First-principles data

## Ba4ZnNb3O12 (Im-3m)
r²SCAN results
stiffness coefficient c$_{11}$: 242 GPa
stiffness coefficient c$_{12}$: 123 GPa
stiffness coefficient c$_{44}$: 90.1 GPa